First-principles data

Calculations on ordered Hf0.5Zr0.5N (space group P4/mmm) with r2SCAN yield a compression modulus of 274 GPa.
Calculations on ZrK2S3 (space group Cmcm) with r²SCAN+rVV10 yield an E_above_hull of 24 meV/atom, a cohesive energy of the solid of 4.56 eV/atom and a density ρ of 2.59 g cm⁻³.
With r2SCAN, we obtain for RhV2C (space group R-3m) a lightness (L*) of 83, an a* value of 1, a b* (CIELAB color) of 1 and a C* of 2.
With r2SCAN, we obtain for Ru6GaAl5 (space group Immm) a lightness (L*) of 62, an a* value of 31, a b* (CIELAB color) of -5 and a C* of 31.
With r2SCAN, we obtain for MgZrSn (space group Pnma) a free-carrier plasma energy without interband screening of 2.37 eV, a lowest unscreened intraband plasma energy over electric-field directions of 2.07 eV, a lowest plasmon frequency of 14.52 eV, a solar energy absorption of an opaque layer of 48 %, a visible light transmittance of a 10 nm film of 25 % and a hyperbolic bandwidth of 0.00 eV.
With r²SCAN+rVV10 with HSE06 band edges, we obtain for a K vacancy defect (Vac_K) in AgK2As3Se6 (space group P21/c) (4e (0.08, 0.12, 0.24)) an acceptor level (0/-) above E_v of 0.18 eV and an acceptor level (0/-) below E_c of 1.95 eV.
Calculations on FeMg30SrO32 (space group P4/mmm) with HSE06 yield a calculated band gap E_g of 3.5 eV.
With r²SCAN+rVV10 shifted to the HSE06 gap, we obtain for Cs2Se2S (space group Cmc21) a calculated energy difference ΔE (absorption onset minus band gap) of 0.26 eV, an optical absorption edge at 10 μm⁻¹ (direct transitions only) of 2.89 eV, a coefficient of direct absorption for 589 nm light of 0.21 per μm and an ideal solar cell efficiency for a 0.5 μm thick absorber with direct absorption only of 16.5 %.
With r²SCAN+rVV10, we obtain for amorphous Si56H44 at 1.948 g/cm³ (remark: a learned potential made the glass) a pressure P of 4.0 GPa.
Calculations on AgScSe2(10-12) with a cubic BN(110) overlayer with r²SCAN+rVV10 with HSE06 band edges yield a valence-band edge of BN above that of AgScSe2 of -2.74 eV and a conduction-band edge of BN above that of AgScSe2 of 1.70 eV.
Calculations on a substitutionally disordered alloy of CaZr0.875Sn0.125O3 (space group Pnma) with r2SCAN yield an avg. NN spacing (Sn–O) of 2.07 Å and an avg. NN spacing (Zr–O) of 2.10 Å.
With r2SCAN, we obtain for alpha-ZnP2O6 (space group C2/c) (at 300 K) a phonon thermal conductivity in the a direction inside one 100 nm grain of 2.1 W m⁻¹ K⁻¹, a single-grain lattice thermal conductivity κ_l (b axis, 100 nm grain) of 2.0 W m⁻¹ K⁻¹ and a c-axis κ_ph within one 100 nm crystallite of 6.8 W m⁻¹ K⁻¹.